Calculated properties

InAl<sub>3</sub>P<sub>3</sub>As (space group Pmm2, #25); TM; cell volume 176.0 Å³; number of formula units Z 1
Ca<sub>3</sub>Ir<sub>4</sub>Si<sub>4</sub> (space group I-43m, #217); PBE; cell volume (Z = 2) 416.5 Å³
InSbTe<sub>3</sub> (space group P-1, #2); PBE+D3(BJ); cell volume 307.3 Å³; number of atoms in the cell 10
CsKPtH2 (space group R3m); LDA; cell volume (hexagonal axes) 388.9 Å³; number of atoms in the cell 15; volume per atom 25.92 Å³
Cs4RbKBi2 (space group P-6m2); r2SCAN+rVV10; cell volume 422.5 Å³; number of formula units Z 1
Cd<sub>2</sub>HgS<sub>2</sub>Te (space group I-4m2, #119); HSE06; cell volume 344.1 Å³; number of formula units Z 2
ZnBeS<sub>2</sub> (space group R3m, #160); r2SCAN; cell volume (hexagonal axes) 203.8 Å³; number of formula units Z 3; volume per atom 16.98 Å³
Si<sub>4</sub>C<sub>3</sub> (space group R-3m, #166); SevenNet-0 (machine-learned potential); cell volume (hexagonal axes, 21 atoms) 245.8 Å³
Ta<sub>2</sub>Pd<sub>8</sub>Ga (space group Immm, #71); r2SCAN; cell volume 342.3 Å³; number of formula units Z 2
CdSiSb<sub>2</sub> (space group I-42d, #122); PBEsol; cell volume 477.7 Å³; number of atoms in the cell 16
KLiCu2Br4 (space group I222); PBEsol; cell volume 428.8 Å³; number of formula units Z 2; volume per atom 26.80 Å³
Rb3Li2CuZn3TeS5 (space group Imm2); r2SCAN+rVV10; cell volume (30 atoms) 665.4 Å³
YCo<sub>2</sub>Ga (space group Pmma, #51); r2SCAN; cell volume 131.9 Å³; number of atoms in the cell 8
InVI3 (space group Cmcm); r2SCAN+U; cell volume (20 atoms) 701.6 Å³; volume per atom 35.08 Å³
CdZn4Se5 (space group I-4m2); r2SCAN+rVV10; cell volume (20 atoms) 470.6 Å³
Ag<sub>2</sub>Mn<sub>3</sub>Br<sub>8</sub> (space group R-3m, #166); r2SCAN+U+rVV10; cell volume (hexagonal axes, Z = 3) 1046 Å³